Compound, Symmetry, Theory, Remark, Result
SrFe2As2, I4/mmm, DFT-r2SCAN, -, unit cell volume 199.8 Å³; number of formula units Z 2; volume per atom 19.98 Å³
AlBiO₂S, "P4mm, tetragonal", BEEF-vdW, -, unit-cell volume 79.20 Å³; number of atoms in the cell 5
Cu₂O₅S₂Sc₂Sr₃, "I4/mmm, tetragonal", r²SCANh, -, unit cell volume 428.1 Å³; number of atoms in the cell 28
Hf₂Si₄TaV, "Pmmm, orthorhombic", DFT-PBE, -, volume of the conventional unit cell 128.0 Å³; number of atoms in the cell 8; volume per atom 16.00 Å³
CdGeNa₂O₄, "I-4, tetragonal", DFT-r2SCAN, -, unit cell volume 232.0 Å³; number of atoms in the cell 16
Ag2SiTe3, Cc, DFT-PBEsol, -, unit-cell volume (24 atoms) 704.2 Å³
PtSn4, P4/nbm, PET-OMAD-S (machine-learned potential), -, volume of the unit cell 233.2 Å³; number of formula units Z 2; volume per atom 23.32 Å³
antifluorite K₂S, -, revTPSS, -, volume of the conventional unit cell 413.8 Å³; number of formula units Z 4
Br₄CrMn, "P2₁2₁2, orthorhombic", r²SCAN+U+rVV10, -, volume of the unit cell 315.7 Å³; number of atoms in the cell 12; volume per atom 26.31 Å³
rock-salt SSr, -, DFT-r2SCAN, -, volume of the conventional unit cell (8 atoms) 221.1 Å³
BFS, "P2₁/m, monoclinic", HSE06+D3, -, unit cell volume (6 atoms) 94.59 Å³
AuGaTe₂, "P3m1, trigonal", r²SCAN+rVV10, -, unit-cell volume 228.9 Å³; number of atoms in the cell 8; volume per atom 28.61 Å³
Mo2W2PdPt7, Pmm2, EAM (force field), -, volume of the unit cell 189.1 Å³; number of atoms in the cell 12
Sn2AsSe, R-3m, r²SCAN+rVV10, -, unit cell volume (hexagonal axes) 298.1 Å³; number of atoms in the cell 12
AgGaGeSe₄, "I-4, tetragonal", DFT-r2SCAN, -, conventional cell volume 357.3 Å³; number of atoms in the cell 14
HfMn₂Ta, "P4/mmm, tetragonal", MACE-MPA-0 (machine-learned potential), -, volume of the unit cell (4 atoms) 60.01 Å³
Au₂Ba, "P6/mmm, hexagonal", PBE+D3(BJ), -, cell volume (Z = 1) 81.97 Å³
InAsF6, R-3, r²SCAN+rVV10, -, "unit-cell volume (hexagonal axes, Z = 3) 346.3 Å³"
CGe₃Si₂, "P3m1, trigonal", AM05, -, conventional cell volume 110.4 Å³; number of atoms in the cell 6
CuF₈Na₆, "I4/mmm, tetragonal", r²SCAN+U, -, volume of the unit cell 383.1 Å³; number of formula units Z 2
Pd7Au2, C2/m, DFT-PBEsol, -, unit cell volume 271.3 Å³; number of atoms in the cell 18
CGeO₄, "Cc, monoclinic", MACE-MPA-0 (machine-learned potential), -, unit cell volume (24 atoms) 314.6 Å³
Mo₂Ta, "I4/mmm, tetragonal", DFT-PBEsol, -, unit cell volume (6 atoms) 96.12 Å³
chalcopyrite MgSiP2, I-42d, r²SCAN+rVV10, -, unit-cell volume 331.7 Å³; number of formula units Z 4
NiAs-type AlAs, P63/mmc, GFN1-xTB (tight binding), doubtful: it relaxed to a cell whose proportions differ from the given one's by over 8%, unit-cell volume (Z = 2) 66.92 Å³; volume per atom 16.73 Å³
Co3PdNi4, Pmm2, EAM (force field), -, cell volume V 92.62 Å³; number of formula units Z 1
CNTi₂, "Pnnm, orthorhombic", DFT-HSE06, -, conventional cell volume (Z = 2) 77.52 Å³
CN₂Ru₆, "P312, trigonal", DFT-PBEsol, -, unit cell volume (Z = 1) 100.3 Å³
Nb₃Pd₂S₄Se₂, "R3m, rhombohedral", DFT-r2SCAN, -, unit cell volume (hexagonal axes) 598.6 Å³; number of atoms in the cell 33
Ca3Cu2Al7, R-3m, DFT-r2SCAN, -, "unit cell volume (hexagonal axes, 36 atoms) 685.8 Å³; volume per atom 19.05 Å³"
VNbCN, R3m, PET-OMat-S (machine-learned potential), -, "cell volume V (hexagonal axes, 12 atoms) 122.3 Å³"
CdS₂SeZn₂, "Cmc2₁, orthorhombic", DFT-PBEsol, -, volume of the unit cell (24 atoms) 524.5 Å³; volume per atom 21.85 Å³